Ir$_{3}$Si (space group I4/mcm, No. 140) by r2SCAN -> mean coefficient of linear thermal expansion at 1000 K 8.0 ppm/°C, mean coefficient of linear thermal expansion at 1300 K 8.1 ppm/°C
chalcopyrite CdGeAs2 (space group I-42d) by r²SCAN+rVV10 -> mean coefficient of linear thermal expansion at 100 K 2.8 ppm/°C, mean coefficient of linear thermal expansion at 200 K 5.4 ppm/°C, mean coefficient of linear thermal expansion at 300 K 6.1 ppm/°C, mean coefficient of linear thermal expansion at 400 K 6.4 ppm/°C, mean coefficient of linear thermal expansion at 500 K 6.5 ppm/°C, mean coefficient of linear thermal expansion at 700 K 6.7 ppm/°C
C40 TaSi2 (space group P6422) by r2SCAN -> mean coefficient of linear thermal expansion at 1000 K 8.2 ppm/°C, mean coefficient of linear thermal expansion at 1300 K 8.2 ppm/°C
monoclinic LaPO$_{4}$ by r2SCAN -> mean coefficient of linear thermal expansion at 100 K 4.4 ppm/°C, mean coefficient of linear thermal expansion at 200 K 6.8 ppm/°C, mean coefficient of linear thermal expansion at 300 K 7.8 ppm/°C, mean coefficient of linear thermal expansion at 400 K 8.3 ppm/°C, mean coefficient of linear thermal expansion at 500 K 8.6 ppm/°C, mean coefficient of linear thermal expansion at 700 K 9.0 ppm/°C; vs experimental value: linear thermal expansion coefficient 10.5 10⁻⁶/K (monazite)